DFT results

crystal & space group & theory & result \\
\hline
trigonal NaTlPdF$_{6}$ & P-31c, No. 163 & DFT (r2SCAN) & conventional cell volume 255.4 Å³; number of atoms in the cell 18 \\
tetragonal zirconium trialuminide & - & DFT (r2SCAN) & conventional cell volume 275.7 Å³; number of formula units Z 4; volume per atom 17.23 Å³ \\
tetragonal LaSnSbP & P4/nmm, No. 129 & DFT (r2SCAN) & conventional cell volume (Z = 2) 240.2 Å³; volume per atom 30.03 Å³ \\
Al3SiTe2 & R3m & r2SCAN+rVV10 & unit cell volume (hexagonal axes, 18 atoms) 452.3 Å³; volume per atom 25.13 Å³ \\
orthorhombic NiAg$_{4}$ & Immm, No. 71 & HSE12 & volume of the unit cell (Z = 2) 162.0 Å³ \\
orthorhombic La$_{3}$MnS$_{6}$ & Cmc2$_{1}$, No. 36 & r2SCAN+rVV10 & cell volume V (Z = 4) 1037 Å³ \\
tetragonal Li$_{4}$BaPb$_{8}$ & I4/mmm, No. 139 & DFT (r2SCAN) & conventional cell volume (26 atoms) 713.2 Å³; volume per atom 27.43 Å³ \\
cubic zinc peroxide & - & DFT (r2SCAN) & conventional cell volume 116.4 Å³; number of formula units Z 4 \\
triclinic CuScMoCl$_{7}$ & P-1, No. 2 & r2SCAN+rVV10 & cell volume V (20 atoms) 451.8 Å³; volume per atom 22.59 Å³ \\
cubic Zr$_{6}$SnSi & Pm-3, No. 200 & DFT (r2SCAN) & cell volume 170.0 Å³; number of atoms in the cell 8 \\
rutile germanium dioxide & - & r2SCAN+rVV10 & volume of the conventional unit cell 55.44 Å³; number of formula units Z 2; volume per atom 9.240 Å³ \\
Ca3LaInSnGe4 & Pm & SevenNet-l3i5 (machine-learned potential) & unit cell volume 251.1 Å³; number of formula units Z 1; volume per atom 25.11 Å³ \\